Within GFN1-xTB (tight binding), In3AlN4 in Pc is found to have a volume of the unit cell of 256.3 Å³, a number of formula units Z of 2 and a volume per atom of 16.02 Å³.

Within EAM (force field), Fe2Co2Al in R-3m, #166 is found to have a volume of the unit cell (hexagonal axes, Z = 3) of 181.1 Å³ and a volume per atom of 12.07 Å³.